At the r²SCAN level, Na5P3O10 (C2/c, #15) shows a modulus of rigidity of 24.2 GPa, a Young's modulus E of 62.4 GPa, a Poisson's ratio of 0.29, a calculated density of 2.59 g/cm^3, a bulk modulus (K) of 48.9 GPa and an A^U of 0.61. Experimentally, Na5P3O10 (phase not stated) has a density of 2.55 g/cm³.
According to r2SCAN+rVV10, Ag2Zn2Se3 (I-4m2) has a modulus of rigidity of 21 GPa and a Young's modulus E of 58 GPa.
According to r²SCAN, Ag2CdGeS4 (I-42m, #121) has a modulus of rigidity of 16.3 GPa, a Young's modulus E of 44.9 GPa, a Poisson's ratio of 0.38, a calculated density of 4.77 g/cm^3, a bulk modulus (K) of 61.5 GPa and an A^U of 0.72. In the lab, Ag2CdGeS4 (orthorhombic) shows a density of 4.827 g/cm³ (calculated from X-ray cell).
According to r²SCAN, Fe3Pt4Ag (P4/mmm, #123) has a modulus of rigidity of 68 GPa and a Young's modulus E of 184 GPa.
According to r2SCAN+U, FeGaIrO6 (P-31c) has a modulus of rigidity of 90.8 GPa, a Young's modulus E of 235 GPa, a Poisson's ratio of 0.29, a calculated density of 7.37 g/cm^3, a bulk modulus (K) of 185 GPa and an A^U of 0.23.
At the r²SCAN level, Zr3Pd3ZnIn2 (Amm2, #38) shows a modulus of rigidity of 57.5 GPa, a Young's modulus E of 151 GPa, a Poisson's ratio of 0.31, a calculated density of 8.76 g/cm^3, a bulk modulus (K) of 133 GPa and an A^U of 0.23.
At the r²SCAN level, TiNi4Cu3 (I4/mmm, #139) shows a modulus of rigidity of 70.1 GPa, a Young's modulus E of 188 GPa, a Poisson's ratio of 0.34, a calculated density of 8.67 g/cm^3, a bulk modulus (K) of 192 GPa and an A^U of 1.6.
At the r2SCAN+rVV10 level, Ba4IrCuZn2 (P-6m2, #187) shows a modulus of rigidity of 5.9 GPa, a Young's modulus E of 16.1 GPa, a Poisson's ratio of 0.36, a calculated density of 5.34 g/cm^3, a bulk modulus (K) of 17.8 GPa and an A^U of 4.2.
At the r²SCAN level, HoAl3 (R-3m) shows a modulus of rigidity of 59.3 GPa, a Young's modulus E of 143 GPa, a Poisson's ratio of 0.20, a calculated density of 5.38 g/cm^3, a bulk modulus (K) of 79.0 GPa and an A^U of 0.33. Experiment gives HoAl3 (cubic, Pm-3m) a density of 5.324 g/cm³ (X-ray density).
According to r²SCAN, NbRu4Sn3 (I4/mmm, #139) has a modulus of rigidity of 76.1 GPa, a Young's modulus E of 204 GPa, a Poisson's ratio of 0.34, a calculated density of 10.9 g/cm^3, a bulk modulus (K) of 210 GPa and an A^U of 0.10.
According to r²SCAN, Y3Si2 (Immm, #71) has a modulus of rigidity of 43.1 GPa, a Young's modulus E of 107 GPa, a Poisson's ratio of 0.24, a calculated density of 4.46 g/cm^3, a bulk modulus (K) of 61.7 GPa and an A^U of 1.6.
According to r²SCAN, Ni2Rh4IrPt (P4/mmm, #123) has a modulus of rigidity of 127 GPa, a Young's modulus E of 325 GPa, a Poisson's ratio of 0.29, a calculated density of 14.3 g/cm^3, a bulk modulus (K) of 253 GPa and an A^U of 0.50.